Calculated properties

caesium hexafluoroplatinate(IV) (P-3m1, no. 164), positive charge carriers (holes) | HSE06 with spin–orbit coupling (remark: The holes are so heavy that they may hop rather than move in bands, which the calculation assumes) | thermopower at 300 K for a doping level of 1e+18 cm⁻³: 802 μV K⁻¹ | thermopower at 300 K for a doping level of 1e+19 cm⁻³: 603 μV K⁻¹ | thermopower at 300 K for a doping level of 1e+20 cm⁻³: 404 μV K⁻¹ | thermopower at 300 K for a doping level of 1e+21 cm⁻³: 199 μV K⁻¹